Simulation summary

HSE12s gives Sr2AgBi (P4/mmm) (started as P4/mmm (form 2)) (remark: doubtful: it includes the strain energy of another functional's geometry) an energy relative to the P4/mmm (form 1) phase of -73.42 meV atom⁻¹.